* rhombohedral rubidium manganese scandium sulfide Rb₃MnSc₃S₈ [R-3m]: r²SCAN+rVV10 magnitude of e²qQ/h at the Mn site 2.23 MHz, highest Mn NQR frequency 0.670 MHz, electric field gradient Vzz at Sc 1.38 ×10²¹ V/m², asymmetry parameter η of the Sc EFG tensor 0.01, magnitude of e²qQ/h at the Sc site 7.33 MHz, highest Sc NQR frequency 1.57 MHz
* monoclinic silver bismuth tin sulfide AgBiSn₂S₄ [P2/m]: DFT (r2SCAN) percentage of solar radiation absorbed by an opaque slab 49 %, luminous transmittance T_lum for a 10 nm thin film 18 %, spectral width of the indefinite-permittivity range 0.00 eV, average interband ε₂ between 800 and 2500 nm 15